Calculated properties

TaWSi4 (space group Cmmm); DFT-PBEsol; conventional cell volume (12 atoms): 166.5 Å³